First-principles data

crystal, symmetry, theory, result
ordered Cd0.5Zn0.5Se0.75Te0.25, "C2, #5", BEEF-vdW, volume 28.6 Å³/atom
Mn-Pd-Al compound MnPd5Al2, "I4/mmm, #139", r2SCAN, log moment slope with log volume 0.18; hydrostatic bulk modulus 160 GPa